Task: estimate the Slack's formula on r2SCAN+U's elastic constants result for TlCuO [P21/c].
Answer: lattice thermal conductivity at room temperature from the Slack model 0.1 W/m·K